Calculated properties

Bi8Te9 (space group R-3m)
functional: LDA
unit cell volume (hexagonal axes): 1694 Å³
number of atoms in the cell: 51
volume per atom: 33.22 Å³